Simulation summary

We ran r2SCAN + SOC on p-type carriers in Ba2AuN (R-3m, #166) (remark: The undoped crystal's own electrons and holes change the coefficient by 10 μV/K or more up to 10¹⁸ per cm³ at 600 K and up to 10¹⁹ at 900 K, and the second set's often at heavier doping and lower temperature too. Those values, of which some even have their sign reversed, hang on the gap, and on giving electrons and holes the same relaxation time. r2SCAN usually makes a gap too narrow. HSE06 gives these bands a gap of 0.93 eV) and found that its thermopower S with 1e+18 carriers/cm³ at room temperature is 660 μV K⁻¹, its thermopower S with 1e+19 carriers/cm³ at room temperature is 462 μV K⁻¹, its thermopower S with 1e+20 carriers/cm³ at room temperature is 270 μV K⁻¹ and its thermopower S with 1e+21 carriers/cm³ at room temperature is 101 μV K⁻¹.
When ScFe6Ge4 (R-3m, #166) is calculated with r2SCAN, the V/N is 13.6 A^3/atom.
When SrMg4Au (Pmma, #51) is calculated with r2SCAN, the Mg–Au nearest-neighbor distance is 2.69 Å and the Sr–Au nearest-neighbor distance is 3.19 Å.
When Ta3Cu2 (I4/mmm, #139) is calculated with PBEsol, the C33 is 304.1 GPa, the C44 is 81.65 GPa and the ν (Hill average) is 0.337.